Calculated properties

r2SCAN predicts that CeY<sub>2</sub>N<sub>3</sub> (space group P-3m1, trigonal) has an average Ce Bader charge of 1.81 e, an average Y Bader charge of 1.94 e and an average N Bader charge of -1.89 e.
r2SCAN+rVV10 gives C<sub>10</sub>H<sub>11</sub>N<sub>3</sub>O (space group Cc, monoclinic) an average C Bader charge of 0.30 e, an average H Bader charge of 0.11 e, an average O Bader charge of -1.22 e and an average N Bader charge of -1.00 e.
r2SCAN gives YNi<sub>5</sub>Sb<sub>3</sub> (space group Cmcm, orthorhombic) an average Y Bader charge of 1.69 e, an average Ni Bader charge of -0.22 e and an average Sb Bader charge of -0.19 e.
r2SCAN+U+rVV10 gives LiSrMnCl<sub>6</sub> (space group C2, monoclinic) an average Li Bader charge of 0.91 e, an average Sr Bader charge of 1.65 e, an average Mn Bader charge of 1.63 e and an average Cl Bader charge of -0.70 e.
r2SCAN+rVV10 gives RhGeTe<sub>4</sub> (space group Cmc2<sub>1</sub>, orthorhombic) an average Rh Bader charge of -0.27 e, an average Ge Bader charge of 0.43 e and an average Te Bader charge of -0.04 e.
r2SCAN+rVV10 gives C<sub>4</sub>H<sub>12</sub>BN (space group P-1, triclinic) an average C Bader charge of -0.05 e, an average H Bader charge of -0.04 e, an average B Bader charge of 1.96 e and an average N Bader charge of -1.27 e.
r2SCAN+rVV10 gives SnGeSe3 (space group P21/c) an average Sn Bader charge of 0.96 e, an average Ge Bader charge of 1.01 e and an average Se Bader charge of -0.66 e.
r2SCAN predicts that Mn<sub>10</sub>Ge<sub>3</sub>Si<sub>3</sub> (space group P-62m, hexagonal) has an average Mn Bader charge of 0.43 e, an average Ge Bader charge of -0.73 e and an average Si Bader charge of -0.70 e.
r2SCAN gives CaNb2O6 (space group P-31m) an average Ca Bader charge of 1.68 e, an average Nb Bader charge of 2.87 e and an average O Bader charge of -1.24 e.
r2SCAN+rVV10 gives RbPaAs<sub>2</sub> (space group R-3m, rhombohedral) an average Rb Bader charge of 0.75 e, an average Pa Bader charge of 1.91 e and an average As Bader charge of -1.33 e.
r2SCAN+rVV10 gives C<sub>8</sub>H<sub>20</sub>O<sub>4</sub>P<sub>2</sub>Se<sub>5</sub> (space group P-1, triclinic) an average C Bader charge of 0.20 e, an average H Bader charge of 0.04 e, an average P Bader charge of 2.08 e, an average O Bader charge of -1.36 e and an average Se Bader charge of -0.22 e.
r2SCAN gives La<sub>2</sub>PdInO<sub>6</sub> (space group P2<sub>1</sub>/c, monoclinic) an average La Bader charge of 2.16 e, an average Pd Bader charge of 1.23 e, an average In Bader charge of 1.91 e and an average O Bader charge of -1.24 e.
r2SCAN predicts that Na<sub>3</sub>Cd<sub>2</sub>OsO<sub>6</sub> (space group C2/m, monoclinic) has an average Na Bader charge of 0.87 e, an average Cd Bader charge of 1.24 e, an average Os Bader charge of 2.30 e and an average O Bader charge of -1.23 e.
r2SCAN predicts that Na3RuO4 (space group C2/m) has an average Na Bader charge of 0.87 e, an average Ru Bader charge of 2.03 e and an average O Bader charge of -1.16 e.
r2SCAN predicts that PdTi<sub>4</sub>S<sub>8</sub> (space group C2/m, monoclinic) has an average Pd Bader charge of 0.42 e, an average Ti Bader charge of 1.81 e and an average S Bader charge of -0.96 e.
r2SCAN predicts that TiVCo<sub>2</sub> (space group P4/mmm, tetragonal) has an average Ti Bader charge of 1.33 e, an average V Bader charge of 0.88 e and an average Co Bader charge of -1.10 e.